Computed values

CsHg2TiI8 (P-1) by r²SCAN+U+rVV10 → 5p orbital population per Cs atom (occupied states) 6.0, normalized first moment of the occupied Cs 5p projected density of states about the VBM -7.74 eV, 5d orbital population per Hg atom (occupied states) 10, normalized first moment of the occupied Hg 5d projected density of states about the VBM -6.46 eV, 3d orbital population per Ti atom (occupied states) 2.6, normalized first moment of the occupied Ti 3d projected density of states about the VBM -1.49 eV
orthorhombic Ti3CSe (Cmcm, #63) by r2SCAN meta-GGA → SC gap 0.027 meV, London penetration depth λL 93 nm, coherence length 1600 nm, Sommerfeld constant γ including the electron-phonon factor (1 + λ) 6.4 mJ/(K² mol of formula units), total DOS at the Fermi level (both spins) 0.40 per eV per atom, Drude plasma frequency 2.5 eV
trigonal V2SnBaO8 (P-3m1, #164) by DFT (PBEsol) → lowest zone-centre optic mode frequency (negative when imaginary) -40.91 cm⁻¹, average electronic part of the relative permittivity 3.625, directionally averaged long-wavelength refractive index 1.904, birefringence (ne − no) -0.062
interface between Mg (0001) and NaCl (110) by r²SCAN+rVV10 (remark: this method failed a lab check: a work of adhesion's change between two substrates) → work of separation 0.34 J/m2, work of adhesion (capped at twice the metal surface energy) 0.34 J/m2, Young's contact angle 119 °
YMgNi2In4 (Amm2) by r2SCAN meta-GGA → position of the reflectivity dip 670 nm, dip reflectivity R_dip 52 %
orthorhombic SnSi9 (Imm2, #44) by r2SCAN meta-GGA → longitudinal acoustic velocity (polycrystalline average) 7.730 km s⁻¹, transverse acoustic velocity vT in polycrystalline form 4.654 km s⁻¹, elastic Debye temperature θD 552.5 K
Mg4Pd5Au (P4/mmm) by r2SCAN meta-GGA → intraband plasma frequency 5.58 eV, root mean square (RMS) electron velocity on the Fermi surface 8.06 ×10⁵ m/s, product of resistivity and mean free path 13.5 ×10⁻¹⁶ Ω m², lowest free-carrier plasma energy 4.35 eV, maximum plasma frequency 6.11 eV, ρ × λ (best axis) 11.0 ×10⁻¹⁶ Ω m²
tetragonal Ta4Sb (I4/m, #87) by r2SCAN meta-GGA → Im ε_inter at ħω = 3 eV 20, Im ε_inter at ħω = 5 eV 16
monolayer SnSe2/Ag (100) by r²SCAN+rVV10 → rigid work of separation 1.153 J/m2, interface distance d 2.304 Å, contact work function 4.282 eV, vacuum level shift on adding the 2D layer 0.757 eV
LaCo3Si7 (R-3c) by r2SCAN meta-GGA → average Bader charge of La 1.41 e, average Bader charge of Co -0.58 e, average Bader charge of Si 0.05 e
hexagonal Ga2HgAgO4 (P-6m2, #187) by DFT (PBEsol) → mean atomic volume 12.5 Å³/atom
tetragonal dizirconium carbide (P4_2/mnm, #136) by r2SCAN meta-GGA → ρλ product along the least favorable axis 14.9 ×10⁻¹⁶ Ω m²